Simulation summary

SnZn2Co3 (space group P-3m1)
functional: GGA-PBE
cell volume: 155.9 Å³
number of formula units Z: 2

Th3P4-type La3Te4
functional: r²SCAN+rVV10
unit-cell volume (28 atoms): 900.2 Å³

InMg5 (space group P4/mmm)
functional: r²SCAN
unit cell volume: 268.4 Å³
number of formula units Z: 2

AlGaN2 (space group R3m)
functional: GGA-PBEsol
cell volume (hexagonal axes): 131.1 Å³
number of formula units Z: 3

Mg32BC15 (space group Im-3m)
functional: r²SCANh
unit cell volume: 1285 Å³
number of atoms in the cell: 96

RuIrGeTi (space group P4mm)
functional: MACE-MPA-0 (machine-learned potential)
volume of the conventional unit cell: 57.63 Å³
number of formula units Z: 1

marcasite-type iron diselenide
functional: DFT-LDA
unit cell volume: 92.95 Å³
number of atoms in the cell: 6

LiCsSe (space group P4/nmm)
functional: TM
cell volume V: 168.2 Å³
number of formula units Z: 2
volume per atom: 28.03 Å³

NaCl-type barium sulfide
functional: r²SCAN
cell volume: 265.3 Å³
number of atoms in the cell: 8
volume per atom: 33.16 Å³

Os3Ti2Sc (space group P4/mmm)
functional: GGA-PBEsol
cell volume V: 89.46 Å³
number of formula units Z: 1

Sn2GeSi5 (space group P-42m)
functional: r²SCAN
cell volume V: 190.1 Å³
number of atoms in the cell: 8
volume per atom: 23.76 Å³

USbSe (space group P4/nmm)
functional: PET-OMat-S (machine-learned potential)
unit-cell volume (Z = 2): 150.4 Å³

LuNiAl2 (space group Cmcm)
functional: r²SCAN+rVV10
volume of the unit cell: 265.5 Å³
number of formula units Z: 4

LuBa2PO6 (space group Fm-3m)
functional: vdW-DF-cx
unit-cell volume: 505.2 Å³
number of formula units Z: 4
volume per atom: 12.63 Å³

Pd2K2Ge (space group I4/mmm)
functional: r²SCAN+rVV10
cell volume: 255.6 Å³
number of atoms in the cell: 10

TiP2O7 (titanium pyrophosphate) (space group P21/c)
functional: r²SCAN+rVV10
conventional cell volume: 495.2 Å³
number of formula units Z: 4

CsZn4As3 (space group P4/mmm)
functional: GGA-PBEsol
unit cell volume: 179.7 Å³
number of formula units Z: 1

BiPu4Sb3 (space group Pm-3m)
functional: GGA-PBEsol
cell volume V: 237.6 Å³
number of formula units Z: 1

antifluorite K2Se (space group Fm-3m)
functional: HSE
cell volume V: 457.2 Å³
number of atoms in the cell: 12

CsCl-type AgLa (space group Pm-3m)
functional: AM05
unit-cell volume (2 atoms): 53.24 Å³

rock-salt NbC (space group Fm-3m)
functional: GGA-PBE
volume of the unit cell: 89.80 Å³
number of formula units Z: 4

Li2As3 (space group C2/m)
functional: GGA-PBE
volume of the unit cell (20 atoms): 454.8 Å³

Pd8Ge (space group I4/mmm)
functional: r²SCAN
unit-cell volume (Z = 2): 266.9 Å³
volume per atom: 14.83 Å³

AlSc3YN5 (space group Imm2)
functional: GGA-PBEsol
cell volume (20 atoms): 227.3 Å³